DFT results

| compound | symmetry | theory | optical permittivity ε_opt | ionic dielectric constant | n | double refraction | normal-incidence reflectance below the band gap | electronic polarizability [Å³ per formula unit] |
|---|---|---|---|---|---|---|---|---|
| Ca₂YSbO₆ | Pc | r²SCAN | 3.68 | 17.7 | 1.92 | 0.037 | 0.099 | 14.7 |